DFT results

Mg8PtAu2 [C2/m] by r²SCAN → mean Bader basin volume (Mg) 7.3 Å³, mean Bader basin volume (Pt) 54.0 Å³, mean Bader basin volume (Au) 49.3 Å³
MnPtZn2 [I4/mmm] by r²SCAN → mean Bader basin volume (Mn) 11.2 Å³, mean Bader basin volume (Pt) 21.0 Å³, mean Bader basin volume (Zn) 12.3 Å³